| Compound | Symmetry | Functional | Remark | Result |
|---|---|---|---|---|
| As2Fr2Ga2Se | C2/m | r²SCAN+rVV10 | - | energy above hull 81 meV/atom; density 6.11 g/cm³; formation energy with spin-orbit coupling -0.704 eV/atom |
| Au2Cs4HI | Cmcm | r²SCAN+rVV10 | - | energy above hull 73 meV/atom; cohesive energy 2.43 eV/atom; density 5.59 g/cm³; formation energy with spin-orbit coupling -0.579 eV/atom |
| P3SbSn2Zn2 | C2 | r²SCAN+rVV10 | - | energy above hull 32 meV/atom; cohesive energy 3.15 eV/atom; density 4.98 g/cm³; formation energy with spin-orbit coupling -0.187 eV/atom |
| CSeY2 | R-3m | r2SCAN meta-GGA | - | energy above hull 0.0 meV/atom; cohesive energy 6.01 eV/atom; density 5.52 g/cm³ |
| CuF12K4Mg3 | I4/mmm | r²SCAN+U | - | energy above hull 9 meV/atom; density 3.39 g/cm³ |
| KBa4Np3O12 | Im-3m | r2SCAN meta-GGA | - | energy above hull 40 meV/atom; cohesive energy 5.98 eV/atom; density 7.14 g/cm³; formation energy with spin-orbit coupling -3.200 eV/atom |
| SrThP2 | R-3m | r²SCAN+rVV10 | - | energy above hull 0.0 meV/atom; cohesive energy 5.47 eV/atom; density 5.77 g/cm³; formation energy with spin-orbit coupling -1.627 eV/atom |
| Ra2LuO3Cl | P4/nmm | r2SCAN meta-GGA | - | energy above hull 0.0 meV/atom; cohesive energy 5.62 eV/atom; density 8.01 g/cm³; formation energy with spin-orbit coupling -3.177 eV/atom |
| AgScTe2 | P-3m1 | r²SCAN+rVV10 | - | energy above hull 4 meV/atom; cohesive energy 4.03 eV/atom; density 6.51 g/cm³; formation energy with spin-orbit coupling -0.918 eV/atom |
| CaIn2HfO6 | R3 | r2SCAN meta-GGA | - | energy above hull 67 meV/atom; cohesive energy 5.71 eV/atom; density 6.90 g/cm³; formation energy with spin-orbit coupling -2.683 eV/atom |
| KTaCl2F4 | P42/mcm | r2SCAN meta-GGA | - | energy above hull 18 meV/atom; cohesive energy 4.79 eV/atom; density 3.53 g/cm³; formation energy with spin-orbit coupling -2.924 eV/atom |
| F6InPdRb | C2 | r2SCAN meta-GGA | - | energy above hull 105 meV/atom; cohesive energy 3.73 eV/atom; density 4.08 g/cm³ |
| CsLiZrCl6 | P-31c | r²SCAN+rVV10 | - | energy above hull 47 meV/atom; cohesive energy 4.04 eV/atom; density 2.60 g/cm³ |
| Br6SbTl3 | P42/m | r²SCAN+rVV10 | - | energy above hull 1 meV/atom; cohesive energy 2.73 eV/atom; density 6.24 g/cm³; formation energy with spin-orbit coupling -0.797 eV/atom |
| Na3Dy2BiTe6 | C2/m | r²SCAN+rVV10 | 4f levels left out | energy above hull 5 meV/atom; density 6.02 g/cm³; formation energy with spin-orbit coupling -1.225 eV/atom |
| K5P3Si | Pnma | r²SCAN+rVV10 | - | energy above hull 0.0 meV/atom; cohesive energy 2.78 eV/atom; density 1.98 g/cm³ |